Computed values

- monoclinic LiN3O4·2H2O (space group #15): r2SCAN+rVV10 energy separation ΔE to the next valence band 0.00 eV
- triclinic C7H5Cl2N3 (space group #2): r2SCAN+rVV10 energy separation ΔE to the next valence band 0.01 eV
- CaSn(AsO4)2 (space group C2/m): r2SCAN energy separation ΔE to the next valence band 0.40 eV
- rhombohedral ordered RbMg0.5Zn0.5Cl3 (space group #166): r2SCAN+rVV10 energy separation ΔE to the next valence band 0.03 eV
- orthorhombic K3OCl (space group #62): r2SCAN+rVV10 energy separation ΔE to the next valence band 0.00 eV
- tetragonal Zr2FePdSb2 (space group #122): r2SCAN energy separation ΔE to the next valence band 0.00 eV
- triclinic Bi4O7 (space group #2): r2SCAN energy separation ΔE to the next valence band 0.01 eV
- rhombohedral Na3Tm3ZrS8 (space group #166): r2SCAN energy separation ΔE to the next valence band 0.00 eV
- monoclinic C5H6N2S (space group #15): r2SCAN+rVV10 energy separation ΔE to the next valence band 0.00 eV
- monoclinic Li3BiI6 (space group #5): r2SCAN+rVV10 energy separation ΔE to the next valence band 0.11 eV
- monoclinic Zn3Se2S (space group #9): r2SCAN energy separation ΔE to the next valence band 0.00 eV
- Li4InTaO6 (space group C2): r2SCAN energy separation ΔE to the next valence band 0.01 eV
- LiAgMgBr4 (space group Imma): r2SCAN+rVV10 energy separation ΔE to the next valence band 0.00 eV
- trigonal CsCaTmBr6 (space group #149): r2SCAN+rVV10 energy separation ΔE to the next valence band 0.00 eV
- cubic Au2Se (space group #224): r2SCAN+rVV10 energy separation ΔE to the next valence band 0.00 eV
- triclinic C4H6ON2S2 (space group #2): r2SCAN+rVV10 energy separation ΔE to the next valence band 0.02 eV
- monoclinic Sr2Sb2O2Te3 (space group #12): r2SCAN+rVV10 energy separation ΔE to the next valence band 1.39 eV
- monoclinic KTl3F6 (space group #14): r2SCAN energy separation ΔE to the next valence band 0.00 eV
- GaAl7O12 (space group R-3): r2SCAN energy separation ΔE to the next valence band 0.00 eV
- rhombohedral LuIn(BO3)2 (space group #148): r2SCAN energy separation ΔE to the next valence band 0.27 eV
- trigonal AlSiP (space group #156): r2SCAN energy separation ΔE to the next valence band 0.00 eV
- triclinic Bi3O5 (space group #2): r2SCAN energy separation ΔE to the next valence band 0.43 eV
- InSb3F18 (space group P-3c1): r2SCAN+rVV10 energy separation ΔE to the next valence band 0.00 eV
- Na4SnTe4 (space group P212121): r2SCAN+rVV10 energy separation ΔE to the next valence band 0.00 eV
- orthorhombic KAs (space group #19): r2SCAN+rVV10 energy separation ΔE to the next valence band 0.02 eV
- tetragonal Fr2CaCl4 (space group #139): r2SCAN+rVV10 energy separation ΔE to the next valence band 0.00 eV
- Sr2LuPaO6 (space group P21/c): r2SCAN energy separation ΔE to the next valence band 0.00 eV
- trigonal K3Y(PO4)2 (space group #164): r2SCAN energy separation ΔE to the next valence band 0.00 eV
- CsGa2H3P2O10 (space group P21/c): r2SCAN energy separation ΔE to the next valence band 0.00 eV
- Na2SrZnSb2 (space group Pmc21): r2SCAN+rVV10 energy separation ΔE to the next valence band 0.05 eV
- monoclinic difluorobenzene (C6H4F2) (space group #14): r2SCAN+rVV10 energy separation ΔE to the next valence band 0.00 eV
- HfSe2Cl12 (space group Fdd2): r2SCAN+rVV10 energy separation ΔE to the next valence band 0.00 eV